First-principles data

EV93 run on Cd3O2Cl2 (space group P21/c), (001) surface, 11.9 Å film finished: E_vac − E_CBM = 3.93 eV
r²SCAN run on WMo3 (space group #225), (211) face finished: WF = 4.08 eV
r²SCAN run on Sc3TlB (space group #221) finished: Fermi-level DOS including spin-orbit effects = 0.81 per eV per atom
r²SCAN run on Fe4PdPt3 (space group #47) finished: bulk modulus = 207 GPa
r²SCAN run on LiLa2Rh4P3 (space group #115) finished: ρλ product along the least favorable axis = 64.9 ×10⁻¹⁶ Ω m²
r2SCAN+rVV10 with HSE06 band edges run on Sb2S3(100)/KNbO3(010) stack finished: valence band offset Ev(Sb2S3) − Ev(KNbO3) = 1.68 eV, conduction band offset Ec(Sb2S3) − Ec(KNbO3) = 0.171 eV
r2SCAN+rVV10 run on Sc4C3(110) with a rhombohedral LaAlO3(10-14) overlayer, coincidence cell 3 finished: shortest film–substrate distance = 2.08 angstrom
PET-MAD-S 1.6 (machine-learned potential) run on MgCdF4 (space group I41md) finished: bulk modulus = 91 GPa